Simulation summary

With GGA-PBE, we obtain for KInS2 (space group I-42d) a volumetric mass density of 2.99 g/cm^3, an E_compound − E_competing phases of 26 meV atom⁻¹ and a cohesive energy per atom of 3.26 eV/atom.

Calculations on testibiopalladite (PdSbTe) with r²SCAN yield a volumetric mass density of 8.17 g/cm^3, an E_compound − E_competing phases of -34 meV atom⁻¹, a cohesive energy per atom of 3.34 eV/atom and a DOS at the Fermi level of 0.44 per eV per atom.

With r2SCAN+rVV10, we obtain for LaMnSbO (space group P4/nmm) a volumetric mass density of 6.47 g/cm^3, an E_compound − E_competing phases of -103 meV atom⁻¹ and a cohesive energy per atom of 5.38 eV/atom.

Calculations on LuAlB2O6 (space group C2/c) with r²SCAN yield a volumetric mass density of 6.28 g/cm^3, an E_compound − E_competing phases of 32 meV atom⁻¹ and a cohesive energy per atom of 6.86 eV/atom.